Calculations on CoMg8 (I4/mmm) with DFT-r2SCAN yield a unit-cell volume (Z = 2) of 369.5 Å³ and a volume per atom of 20.53 Å³.

Calculations on BiTaTi2Zr4 (Amm2) with HSE12s yield a cell volume V of 337.8 Å³ and a number of atoms in the cell of 16.

With PET-OMat-S (machine-learned potential), we obtain for AlW2 (I4/mcm) a unit cell volume (Z = 4) of 187.0 Å³.

With vdW-DF-cx, we obtain for rhombohedral GeSe (R3m) a volume of the unit cell (hexagonal axes) of 134.0 Å³ and a number of atoms in the cell of 6.

Calculations on TaMo (Pm-3m) with DFT-r2SCAN yield a volume of the conventional unit cell (Z = 1) of 33.28 Å³ and a volume per atom of 16.64 Å³.

Calculations on matlockite-type barium fluoride bromide (P4/nmm) with DFT-r2SCAN yield a unit cell volume (6 atoms) of 153.0 Å³ and a volume per atom of 25.50 Å³.

Calculations on HfTaNbWSi2 (Amm2) with PET-MAD-S 1.6 (machine-learned potential) yield a volume of the conventional unit cell of 387.2 Å³, a number of atoms in the cell of 24 and a volume per atom of 16.13 Å³.

Calculations on VB (Pnma) with SevenNet-0 (machine-learned potential) yield a unit cell volume (Z = 4) of 73.33 Å³.

Calculations on ZrBi2BaO6 (R-3) with SCAN+rVV10 yield a cell volume V (hexagonal axes, Z = 3) of 515.9 Å³.

With PET-OMat-S (machine-learned potential), we obtain for Re2Mn2O7 (Fd-3m) a unit cell volume (Z = 8) of 1064 Å³.

Calculations on Rh3RuMo2Si2 (I4mm) with PET-OMat-S (machine-learned potential) yield a cell volume V of 219.8 Å³, a number of atoms in the cell of 16 and a volume per atom of 13.74 Å³.

With DFT-PBEsol, we obtain for HfGeCSi (P3m1) a cell volume of 70.77 Å³ and a number of formula units Z of 1.